First-principles data

MgTaVO<sub>6</sub> in P4<sub>2</sub>nm by r2SCAN → largest electronic linear electro-optic coefficient r^el 1.37 pm/V